Hf3C2Sb (P63/mmc), neutral Sb-on-Hf antisite (Sb_Hf) (3-fold site), cell size N_atoms = 48
functional: optB88-vdW
near-Fermi-level density of states (DOS, window half-width ≈ 0.4 eV): 0.345 states/eV per atom

Hf4BN2 (Cmcm), P substituting for N, 1 in 12
functional: DFT-HSE06
near-Fermi-level density of states (DOS, window half-width ≈ 0.4 eV): 0.271 states/eV per atom

NbWS3Se (P3m1), P substituting for Se (P_Se) (site 1 of 2), 12.5% P doping
functional: DFT-r2SCAN
remark: doubtful: the cells may differ in a second way, such as a distortion that only some of them made, so their differences needn't come from the stated change
near-Fermi-level density of states (DOS, window half-width ≈ 0.4 eV): 0.433 states/eV per atom

In5BP4Sb2 (Cm)
functional: DFT-PBEsol
near-Fermi-level density of states (DOS, window half-width ≈ 0.4 eV): 0.095 states/eV per atom

Pd12CuSb3 (P4/mmm), neutral Cu-on-Sb antisite (Cu_Sb) (site 1 of 2), cell size N_atoms = 32
functional: BEEF-vdW
near-Fermi-level density of states (DOS, window half-width ≈ 0.4 eV): 0.749 states/eV per atom

Ni9AuSi2 (P4/mmm)
functional: PBEsol+SOC
near-Fermi-level density of states (DOS, window half-width ≈ 0.4 eV): 1.144 states/eV per atom
largest local magnetic moment (spin contribution): 0.167 μB
highest atom-resolved orbital moment mL in absolute value: 0.012 μB

Ta3W5 (Im-3m)
functional: rev-vdW-DF2
near-Fermi-level density of states (DOS, window half-width ≈ 0.4 eV): 0.557 states/eV per atom

Ta2Cr (I4/mmm), Sb substituting for Cr (Sb_Cr), 1 out of 9
functional: DFT-PBEsol
near-Fermi-level density of states (DOS, window half-width ≈ 0.4 eV): 0.927 states/eV per atom

Co3Ni5 (P2/m), neutral C interstitial (C_i), cell size N_atoms = 32
functional: DFT-PBEsol
near-Fermi-level density of states (DOS, window half-width ≈ 0.4 eV): 1.145 states/eV per atom
spin polarisation near the Fermi level: -62.78 %
net magnetic moment of the simulation cell (spin only): 30.28 μB
largest local magnetic moment (spin contribution): 1.717 μB

NbPtAg3Pd (Pm), Amm2 order
functional: HSEsol
near-Fermi-level density of states (DOS, window half-width ≈ 0.4 eV): 0.444 states/eV per atom

TiMn3Ir2Al2 (P-4m2)
functional: DFT-PBEsol
remark: doubtful
near-Fermi-level density of states (DOS, window half-width ≈ 0.4 eV): 0.574 states/eV per atom
spin polarisation near the Fermi level: 76.34 %
largest local magnetic moment (spin contribution): 2.752 μB

CrFe2ScN (P4/mmm)
functional: DFT-HSE06
near-Fermi-level density of states (DOS, window half-width ≈ 0.4 eV): 0.351 states/eV per atom
spin polarisation near the Fermi level: -20.46 %
largest local magnetic moment (spin contribution): 3.010 μB